Computed values

DFT-PBEsol gives Ag2Te2Se (#12) a lowest optical phonon at the zone centre (negative if imaginary) of 45.30 cm⁻¹.
GFN1-xTB (tight binding) predicts that WS2 (#166) has a lowest optical phonon at the zone centre (negative if imaginary) of 249.2 cm⁻¹.